{"formula": "Ba5Hf4S13", "sg": "I4/mmm", "case": "free carriers (electrons)", "xc": "r2SCAN+SOC", "remark": "The undoped crystal's own electrons and holes change the coefficient by 10 μV/K or more up to 10¹⁸ per cm³ at 900 K, and the second set's often at heavier doping and lower temperature too. Those values hang on the gap, and on giving electrons and holes the same relaxation time. r2SCAN usually makes a gap too narrow. HSE06 gives these bands a gap of 1.37 eV", "300 K Seebeck coefficient when doped to 1e+18 carriers per cubic centimeter [μV K⁻¹]": -418, "300 K Seebeck coefficient when doped to 1e+19 carriers per cubic centimeter [μV K⁻¹]": -222, "300 K Seebeck coefficient when doped to 1e+20 carriers per cubic centimeter [μV K⁻¹]": -55}
{"formula": "SrAs3", "sg": "C2/m", "case": "positive charge carriers (holes)", "xc": "r2SCAN+SOC", "remark": "The undoped crystal's own electrons and holes change the coefficient by 10 μV/K or more up to 10²⁰ per cm³ at 300 K, up to 10²⁰ at 600 K and up to 10²⁰ at 900 K, and the second set's often at heavier doping and lower temperature too. Those values, of which some even have their sign reversed, hang on the overlap, and on giving electrons and holes the same relaxation time. r2SCAN can close a real gap", "300 K Seebeck coefficient when doped to 1e+18 carriers per cubic centimeter [μV K⁻¹]": 17, "300 K Seebeck coefficient when doped to 1e+19 carriers per cubic centimeter [μV K⁻¹]": 18, "300 K Seebeck coefficient when doped to 1e+20 carriers per cubic centimeter [μV K⁻¹]": 29, "300 K Seebeck coefficient when doped to 1e+21 carriers per cubic centimeter [μV K⁻¹]": 12}
{"formula": "LaIrO3", "sg": "Pnma", "case": "free carriers (electrons)", "xc": "r2SCAN+SOC", "remark": "The undoped crystal's own electrons and holes change the coefficient by 10 μV/K or more up to 10¹⁹ per cm³ at 900 K, and the second set's often at heavier doping and lower temperature too. Those values hang on the gap, and on giving electrons and holes the same relaxation time. r2SCAN usually makes a gap too narrow. HSE06 gives these bands a gap of 2.16 eV", "300 K Seebeck coefficient when doped to 1e+18 carriers per cubic centimeter [μV K⁻¹]": -665, "300 K Seebeck coefficient when doped to 1e+19 carriers per cubic centimeter [μV K⁻¹]": -468, "300 K Seebeck coefficient when doped to 1e+20 carriers per cubic centimeter [μV K⁻¹]": -279, "300 K Seebeck coefficient when doped to 1e+21 carriers per cubic centimeter [μV K⁻¹]": -132}
{"formula": "RhAsSe", "sg": "P2_13", "case": "positive charge carriers (holes)", "xc": "r2SCAN+SOC", "remark": "The undoped crystal's own electrons and holes change the coefficient by 10 μV/K or more up to 10¹⁸ per cm³ at 900 K, and the second set's often at heavier doping and lower temperature too. Those values hang on the gap, and on giving electrons and holes the same relaxation time. r2SCAN usually makes a gap too narrow. HSE06 gives these bands a gap of 1.47 eV", "300 K Seebeck coefficient when doped to 1e+18 carriers per cubic centimeter [μV K⁻¹]": 589, "300 K Seebeck coefficient when doped to 1e+19 carriers per cubic centimeter [μV K⁻¹]": 392, "300 K Seebeck coefficient when doped to 1e+20 carriers per cubic centimeter [μV K⁻¹]": 204, "300 K Seebeck coefficient when doped to 1e+21 carriers per cubic centimeter [μV K⁻¹]": 61}
{"formula": "RbAuTe", "sg": "Pmma", "case": "positive charge carriers (holes)", "xc": "HSE06+SOC", "300 K Seebeck coefficient when doped to 1e+18 carriers per cubic centimeter [μV K⁻¹]": 517, "300 K Seebeck coefficient when doped to 1e+19 carriers per cubic centimeter [μV K⁻¹]": 324, "300 K Seebeck coefficient when doped to 1e+20 carriers per cubic centimeter [μV K⁻¹]": 155, "300 K Seebeck coefficient when doped to 1e+21 carriers per cubic centimeter [μV K⁻¹]": 29}
{"formula": "Ba2InGaS5", "sg": "Cmc2_1", "case": "free carriers (electrons)", "xc": "r2SCAN+SOC", "300 K Seebeck coefficient when doped to 1e+18 carriers per cubic centimeter [μV K⁻¹]": -516, "300 K Seebeck coefficient when doped to 1e+19 carriers per cubic centimeter [μV K⁻¹]": -319, "300 K Seebeck coefficient when doped to 1e+20 carriers per cubic centimeter [μV K⁻¹]": -132, "300 K Seebeck coefficient when doped to 1e+21 carriers per cubic centimeter [μV K⁻¹]": -24}
{"formula": "tetragonal PtO", "case": "positive charge carriers (holes)", "xc": "r2SCAN+SOC", "remark": "The undoped crystal's own electrons and holes change the coefficient by 10 μV/K or more up to 10²⁰ per cm³ at 300 K, up to 10²¹ at 600 K and up to 10²¹ at 900 K, and the second set's often at heavier doping and lower temperature too. Those values hang on the overlap, and on giving electrons and holes the same relaxation time. r2SCAN can close a real gap", "300 K Seebeck coefficient when doped to 1e+18 carriers per cubic centimeter [μV K⁻¹]": 20, "300 K Seebeck coefficient when doped to 1e+19 carriers per cubic centimeter [μV K⁻¹]": 23, "300 K Seebeck coefficient when doped to 1e+20 carriers per cubic centimeter [μV K⁻¹]": 57, "300 K Seebeck coefficient when doped to 1e+21 carriers per cubic centimeter [μV K⁻¹]": 77}
{"formula": "Be2SnSiAs4", "sg": "I-4", "case": "positive charge carriers (holes)", "xc": "r2SCAN+SOC", "remark": "The undoped crystal's own electrons and holes change the coefficient by 10 μV/K or more up to 10¹⁸ per cm³ at 900 K, and the second set's often at heavier doping and lower temperature too. Those values hang on the gap, and on giving electrons and holes the same relaxation time. r2SCAN usually makes a gap too narrow. HSE06 gives these bands a gap of 1.20 eV", "300 K Seebeck coefficient when doped to 1e+18 carriers per cubic centimeter [μV K⁻¹]": 368, "300 K Seebeck coefficient when doped to 1e+19 carriers per cubic centimeter [μV K⁻¹]": 204, "300 K Seebeck coefficient when doped to 1e+20 carriers per cubic centimeter [μV K⁻¹]": 97, "300 K Seebeck coefficient when doped to 1e+21 carriers per cubic centimeter [μV K⁻¹]": 36}
{"formula": "RbGeBr3", "sg": "Pna2_1", "case": "free carriers (electrons)", "xc": "HSE06+SOC", "300 K Seebeck coefficient when doped to 1e+18 carriers per cubic centimeter [μV K⁻¹]": -434, "300 K Seebeck coefficient when doped to 1e+19 carriers per cubic centimeter [μV K⁻¹]": -248, "300 K Seebeck coefficient when doped to 1e+20 carriers per cubic centimeter [μV K⁻¹]": -120, "300 K Seebeck coefficient when doped to 1e+21 carriers per cubic centimeter [μV K⁻¹]": -59}
{"formula": "NaBrO3", "sg": "P2_13", "case": "free carriers (electrons)", "xc": "HSE06+SOC", "300 K Seebeck coefficient when doped to 1e+18 carriers per cubic centimeter [μV K⁻¹]": -758, "300 K Seebeck coefficient when doped to 1e+19 carriers per cubic centimeter [μV K⁻¹]": -560, "300 K Seebeck coefficient when doped to 1e+20 carriers per cubic centimeter [μV K⁻¹]": -361, "300 K Seebeck coefficient when doped to 1e+21 carriers per cubic centimeter [μV K⁻¹]": -163}
{"formula": "Hg5Se4S", "sg": "R3m", "case": "electrons", "xc": "HSE06+SOC", "300 K Seebeck coefficient when doped to 1e+18 carriers per cubic centimeter [μV K⁻¹]": -85, "300 K Seebeck coefficient when doped to 1e+19 carriers per cubic centimeter [μV K⁻¹]": -45}
{"formula": "BOS", "sg": "P1", "case": "free carriers (electrons)", "xc": "HSE06+SOC", "300 K Seebeck coefficient when doped to 1e+18 carriers per cubic centimeter [μV K⁻¹]": -684, "300 K Seebeck coefficient when doped to 1e+19 carriers per cubic centimeter [μV K⁻¹]": -486, "300 K Seebeck coefficient when doped to 1e+20 carriers per cubic centimeter [μV K⁻¹]": -288, "300 K Seebeck coefficient when doped to 1e+21 carriers per cubic centimeter [μV K⁻¹]": -94}
{"formula": "K2SrBe2F8", "sg": "R-3m", "case": "free carriers (electrons)", "xc": "HSE06+SOC", "300 K Seebeck coefficient when doped to 1e+18 carriers per cubic centimeter [μV K⁻¹]": -419, "300 K Seebeck coefficient when doped to 1e+19 carriers per cubic centimeter [μV K⁻¹]": -227, "300 K Seebeck coefficient when doped to 1e+20 carriers per cubic centimeter [μV K⁻¹]": -76}
{"formula": "Li2Si", "sg": "R-3m", "case": "holes", "xc": "r2SCAN+SOC", "remark": "The undoped crystal's own electrons and holes change the coefficient by 10 μV/K or more up to 10²¹ per cm³ at 300 K, up to 10²¹ at 600 K and up to 10²¹ at 900 K, and the second set's often at heavier doping and lower temperature too. Those values, of which some even have their sign reversed, hang on the overlap, and on giving electrons and holes the same relaxation time. r2SCAN can close a real gap. HSE06 gives these bands no gap", "300 K Seebeck coefficient when doped to 1e+18 carriers per cubic centimeter [μV K⁻¹]": -3, "300 K Seebeck coefficient when doped to 1e+19 carriers per cubic centimeter [μV K⁻¹]": -3, "300 K Seebeck coefficient when doped to 1e+20 carriers per cubic centimeter [μV K⁻¹]": -3, "300 K Seebeck coefficient when doped to 1e+21 carriers per cubic centimeter [μV K⁻¹]": -3}
{"formula": "monoclinic CsHSO4", "case": "free carriers (electrons)", "xc": "HSE06+SOC", "300 K Seebeck coefficient when doped to 1e+18 carriers per cubic centimeter [μV K⁻¹]": -401, "300 K Seebeck coefficient when doped to 1e+19 carriers per cubic centimeter [μV K⁻¹]": -211, "300 K Seebeck coefficient when doped to 1e+20 carriers per cubic centimeter [μV K⁻¹]": -67}
{"formula": "NaHg2O2I", "sg": "P6222", "case": "electrons", "xc": "HSE06+SOC", "300 K Seebeck coefficient when doped to 1e+18 carriers per cubic centimeter [μV K⁻¹]": -393, "300 K Seebeck coefficient when doped to 1e+19 carriers per cubic centimeter [μV K⁻¹]": -204, "300 K Seebeck coefficient when doped to 1e+20 carriers per cubic centimeter [μV K⁻¹]": -66}